DFT results

Formula & Symmetry & Theory & Result \\
\hline
orthorhombic Li$_2$NiTiO$_4$ & Imma, No. 74 & DFT (r2SCAN) & cell volume V 280.6 Å³; number of formula units Z 4 \\
Ti3MoIr2 & Cmmm & DFT (r2SCAN) & cell volume V 179.5 Å³; number of formula units Z 2 \\
hexagonal MgTiS$_2$ & P6$_3$/mmc, No. 194 & DFT (r2SCAN) & cell volume V 130.5 Å³; number of formula units Z 2 \\
cubic Li$_2$AuSb & F$\bar{4}$3m, No. 216 & DFT (PBEsol) & cell volume V (16 atoms) 275.5 Å³ \\
monoclinic Y$_3$ZnGe$_3$ & C2/m, No. 12 & DFT (r2SCAN) & cell volume V 601.2 Å³; number of formula units Z 4; volume per atom 21.47 Å³ \\
P2NH3I4 & P1 & r2SCAN+D4 & cell volume V (20 atoms) 547.0 Å³ \\
tetragonal Cs$_3$Cd$_2$F$_7$ & I4/mmm, No. 139 & optB86b-vdW & cell volume V 476.4 Å³; number of atoms in the cell 24; volume per atom 19.85 Å³ \\
NaAs2 & Fd-3m & DFT (r2SCAN) & cell volume V 516.0 Å³; number of atoms in the cell 24 \\